First-principles data

Calculations on LuBr2Cl (C2/m) with r2SCAN+rVV10 yield a hole effective mass at 3° from [101] of 0.77 m_0, a hole effective mass at 5° from [10−1] of 2.8 m_0 and a hole effective mass along [010] of 3.9 m_0.
With r2SCAN+rVV10, we obtain for MoP(10-10)/FeF2(001) a minimum atom–atom distance between film and substrate of 2.33 angstrom and a dipole potential step across the interface of 1.63 eV.
Calculations on Sc2Si2O7 (P21/c) with GW (G₀W₀@r2SCAN) yield a calculated band gap of 8.05 eV.
In experiments on unstrained Co (P63/mmc), the saturation moment per atom is 1.72 μB (bulk). Calculations on α-Co (P6_3/mmc) ([1-100], [0001] shear strain component = +3%) with PBEsol+SOC yield a magnetization M of 1.58 μB per atom.